Computed values

KBiS2 (space group R-3m), electrons
functional: r²SCAN + spin-orbit coupling
remark: The undoped crystal's own electrons and holes change the coefficient by 10 μV/K or more up to 10¹⁸ per cm³ at 900 K, and the second set's often at heavier doping and lower temperature too. Those values hang on the gap, and on giving electrons and holes the same relaxation time. r2SCAN usually makes a gap too narrow. HSE06 gives these bands a gap of 1.54 eV
thermoelectric power (TEP) at 300 K with doping of 1e+18 per cubic centimetre: -398 μV K⁻¹
thermoelectric power (TEP) at 300 K with doping of 1e+19 per cubic centimetre: -210 μV K⁻¹
thermoelectric power (TEP) at 300 K with doping of 1e+20 per cubic centimetre: -78 μV K⁻¹

TmAl3(BO3)4 (space group R32), electrons
functional: r²SCAN + spin-orbit coupling
thermoelectric power (TEP) at 300 K with doping of 1e+18 per cubic centimetre: -695 μV K⁻¹
thermoelectric power (TEP) at 300 K with doping of 1e+19 per cubic centimetre: -497 μV K⁻¹
thermoelectric power (TEP) at 300 K with doping of 1e+20 per cubic centimetre: -301 μV K⁻¹
thermoelectric power (TEP) at 300 K with doping of 1e+21 per cubic centimetre: -120 μV K⁻¹

BaNb2O6 (space group Pmma), electrons
functional: r²SCAN + spin-orbit coupling
thermoelectric power (TEP) at 300 K with doping of 1e+18 per cubic centimetre: -560 μV K⁻¹
thermoelectric power (TEP) at 300 K with doping of 1e+19 per cubic centimetre: -362 μV K⁻¹
thermoelectric power (TEP) at 300 K with doping of 1e+20 per cubic centimetre: -170 μV K⁻¹
thermoelectric power (TEP) at 300 K with doping of 1e+21 per cubic centimetre: -34 μV K⁻¹

BaCaAl4O8 (space group Imm2), holes
functional: r²SCAN + spin-orbit coupling
remark: The holes are so heavy that they may hop rather than move in bands, which the calculation assumes
thermoelectric power (TEP) at 300 K with doping of 1e+18 per cubic centimetre: 753 μV K⁻¹
thermoelectric power (TEP) at 300 K with doping of 1e+19 per cubic centimetre: 555 μV K⁻¹
thermoelectric power (TEP) at 300 K with doping of 1e+20 per cubic centimetre: 356 μV K⁻¹
thermoelectric power (TEP) at 300 K with doping of 1e+21 per cubic centimetre: 155 μV K⁻¹

delafossite AgInO₂, n-type carriers
functional: r²SCAN + spin-orbit coupling
remark: The undoped crystal's own electrons and holes change the coefficient by 10 μV/K or more up to 10¹⁹ per cm³ at 900 K, and the second set's often at heavier doping and lower temperature too. Those values hang on the gap, and on giving electrons and holes the same relaxation time. r2SCAN usually makes a gap too narrow. HSE06 gives these bands a gap of 1.61 eV
thermoelectric power (TEP) at 300 K with doping of 1e+18 per cubic centimetre: -350 μV K⁻¹
thermoelectric power (TEP) at 300 K with doping of 1e+19 per cubic centimetre: -166 μV K⁻¹
thermoelectric power (TEP) at 300 K with doping of 1e+20 per cubic centimetre: -47 μV K⁻¹

ferroelectric LiNbO₃, n-type carriers
functional: HSE06 + spin-orbit coupling
thermoelectric power (TEP) at 300 K with doping of 1e+18 per cubic centimetre: -721 μV K⁻¹
thermoelectric power (TEP) at 300 K with doping of 1e+19 per cubic centimetre: -523 μV K⁻¹
thermoelectric power (TEP) at 300 K with doping of 1e+20 per cubic centimetre: -329 μV K⁻¹
thermoelectric power (TEP) at 300 K with doping of 1e+21 per cubic centimetre: -161 μV K⁻¹

AgHg2GaS4 (space group I-42m), holes
functional: r²SCAN + spin-orbit coupling
remark: The undoped crystal's own electrons and holes change the coefficient by 10 μV/K or more up to 10¹⁸ per cm³ at 600 K and up to 10¹⁹ at 900 K, and the second set's often at heavier doping and lower temperature too. Those values, of which some even have their sign reversed, hang on the gap, and on giving electrons and holes the same relaxation time. r2SCAN usually makes a gap too narrow. HSE06 gives these bands a gap of 1.20 eV
thermoelectric power (TEP) at 300 K with doping of 1e+18 per cubic centimetre: 590 μV K⁻¹
thermoelectric power (TEP) at 300 K with doping of 1e+19 per cubic centimetre: 394 μV K⁻¹
thermoelectric power (TEP) at 300 K with doping of 1e+20 per cubic centimetre: 213 μV K⁻¹
thermoelectric power (TEP) at 300 K with doping of 1e+21 per cubic centimetre: 88 μV K⁻¹

safflorite (CoAs₂) (space group Pnnm, no. 58), n-type carriers
functional: r²SCAN + spin-orbit coupling
remark: The undoped crystal's own electrons and holes change the coefficient by 10 μV/K or more up to 10²¹ per cm³ at 300 K, up to 10²¹ at 600 K and up to 10²¹ at 900 K, and the second set's often at heavier doping and lower temperature too. Those values hang on the overlap, and on giving electrons and holes the same relaxation time. r2SCAN can close a real gap. HSE06 gives these bands no gap
thermoelectric power (TEP) at 300 K with doping of 1e+18 per cubic centimetre: -8 μV K⁻¹
thermoelectric power (TEP) at 300 K with doping of 1e+19 per cubic centimetre: -8 μV K⁻¹
thermoelectric power (TEP) at 300 K with doping of 1e+20 per cubic centimetre: -8 μV K⁻¹
thermoelectric power (TEP) at 300 K with doping of 1e+21 per cubic centimetre: -7 μV K⁻¹